K2MnBr2F2 in I4/mmm by DFT-HSE06 → calculated E_gap 5.20 eV
UO2Cl2·H2O in P2_1/m by r2SCAN+rVV10 → cell volume per atom 16.8 Å³ per atom
Pd2Se3 in R-3c by DFT-r2SCAN (remark: metallic, and in good metals electrons carry most of the heat) → bulk modulus divided by modulus of rigidity 4.04, P-wave velocity VP 4.28 km/s, transverse speed of sound 1.85 km/s, mean sound speed 2.09 km/s, characteristic Debye temperature Θ 227 K, amorphous limit of the lattice thermal conductivity 0.59 W/(m·K)
BaSrAg2Te2F2 in P4mm by DFT-r2SCAN → effective mass of electrons 0.27 m₀
ScPS4 (scandium thiophosphate) in P-1, evaluated at temperature T = 300 K by r2SCAN+rVV10 → lattice contribution to the thermal conductivity 3.5 W/(m·K), lattice thermal conductivity κ_pure of isotopically pure material 3.5 W/(m·K), κph with boundary scattering for 100 nm grains 2.4 W/(m·K), phononic thermal diffusivity 2.2 mm²/s, isochoric heat capacity per unit volume 1.60 MJ/(m³ K), heat-capacity-weighted anharmonic phonon linewidth as a percentage of frequency 1.8
ZnFe(PO4)2 in P2_1/m by r2SCAN+U → spontaneous magnetization 0.34 T, spin polarization at EF 99 %
AgAuSn4 in P2/m by DFT-r2SCAN → ε″ (interband, 3 eV) 6.4, ε″ (interband, 5 eV) 3.8
DyIr2B2 in Fddd by DFT-r2SCAN → ρ × λ (worst axis) 21.2 ×10⁻¹⁶ Ω m²